Compound; Symmetry; Theory; Result
orthorhombic Cs2MnSnTe4 (cesium manganese tin telluride); Fddd, No. 70; r2SCAN+rVV10, with PBEsol+U's ε∞; "highest vibration at Γ, with the longitudinal shift 209 cm⁻¹; largest principal refractive index 2.76"
rhodonite (MnSiO3); P-1; r2SCAN+U, with HSE06's ε∞; "highest vibration at Γ, with the longitudinal shift 1152 cm⁻¹; polar coupling factor 1/ε∞ − 1/ε0 0.223"
MgNi3O4; Pm-3m; r2SCAN+U, with HSE06's ε∞; highest vibration at Γ, with the longitudinal shift 623 cm⁻¹
Ni2FeSbO6; R3; r2SCAN+U, with HSE06's ε∞; highest vibration at Γ, with the longitudinal shift 695 cm⁻¹